Calculated properties

formula; space group; theory; r2SCAN overall share of conduction-band-edge spins along a single axis [%]; valley splitting at the valence band maximum (r2SCAN) [meV]
BaPbZr2O6; R3; r2SCAN with spin-orbit coupling; 50; 4